DFT results

Ta-Nb-W compound TaNb₂W₅ [I4/mmm, #139] by r²SCAN → Bader volume averaged over Ta sites 14.3 Å³, Bader volume averaged over Nb sites 14.1 Å³, Bader volume averaged over W sites 18.0 Å³